Computed values

Q: What does r2SCAN meta-GGA give for La$_{2}$Pd$_{4}$AgSi$_{3}$ (space group P$\bar{4}$m2)?
A: The 5d-projected local density of states at the Fermi level per eV per lanthanum atom is 0.72, the 4f-projected local density of states at the Fermi level per eV per lanthanum atom is 0.084, the 4d-projected local density of states at the Fermi level per eV per palladium atom is 0.28, the 4d-projected local density of states at the Fermi level per eV per silver atom is 0.079 and the 3p-projected local density of states at the Fermi level per eV per silicon atom is 0.58.

Q: What does r2SCAN meta-GGA give for Y$_{2}$Ni$_{3}$RhP$_{4}$ (space group P$\bar{4}$m2)?
A: The magnetic moment per atom is 0.0 μB per atom.